## Fe3Rh (space group Fm-3m), transition: Curie
PBE force theorem, Monte Carlo results
magnetic ordering temperature T_C (force theorem): 1393 K

## KTlCr2Se4 (space group P2/m), transition: Curie
PBE force theorem, Monte Carlo results
magnetic ordering temperature T_C (force theorem): 152 K

## VMnRh2 (space group Fm-3m), transition: Curie
PBE force theorem, Monte Carlo results
magnetic ordering temperature T_C (force theorem): 339 K